MPB, on r²SCAN with the gap of HSE06 run on scandium gallium oxide (ScGaO3) (space group C2/m, no. 12) finished: smallest distance between the centers of two waveguides for 450 nm light = 895 nm